formula, space group, method, phonon entropy at 50 K [J/(mol K)], phonon entropy at 100 K [J/(mol K)], phonon entropy at 200 K [J/(mol K)], phonon entropy at 298 K [J/(mol K)], phonon entropy at 600 K [J/(mol K)], phonon entropy at 1000 K [J/(mol K)]
Ba4ZrSe6, R-3c, r2SCAN+rVV10, 75, 198, 365, 471, 660, 800